Calculations on FeP₂ (010) (Pnnm)/Na₂PtO₂ (011) (Immm) with r2SCAN+rVV10 yield a work of separation of 0.68 J/m², a shortest distance across of 2.85 Å and an interface dipole of 2.81 eV.
With HSE06 + SOC, we obtain for CB electrons in SrTeS₂ [No. 15] a Seebeck coefficient at 600 K (doping 1e+18 per cm³) of -549 μV/K, a Seebeck coefficient at 600 K (doping 1e+19 per cm³) of -353 μV/K, a Seebeck coefficient at 600 K (doping 1e+20 per cm³) of -181 μV/K and a Seebeck coefficient at 600 K (doping 1e+21 per cm³) of -89 μV/K.
With r2SCAN+rVV10, we obtain for RuO2 [I4/m] a largest atomic moment of 0.78 μB, a magnetisation of 0.00 T, a size of the spin polarisation at Fermi level of 0.00 % and a lead of parallel spins over the best other order of -57 meV per magnetic atom.
Calculations on Ti₄InCN₂ [No. 187] (with the lattice vectors of Ti₄AlCN₂) with AM05 yield a theoretical band gap of 0.00 eV.
With r2SCAN, we obtain for BaZn₂O₃ [No. 36] (remark: without LO-TO splitting) a highest zone-center phonon frequency of 580 cm⁻¹.
Calculations on NbVPt₂ [No. 65] with r2SCAN yield a net magnetic moment of 0.00 μB per atom.
With rev-vdW-DF2, we obtain for Ag₃In₂Sn₂(110) surface [No. 12] (9.0-Å-thick slab) (remark: doubtful: it includes the strain energy of another functional's geometry) a surface energy of 0.51 J/m².
Calculations on Ba₂Pt₆GaSi [No. 166] with r2SCAN yield a resistivity times mean free path along worst axis of 61.6 ×10⁻¹⁶ Ω m².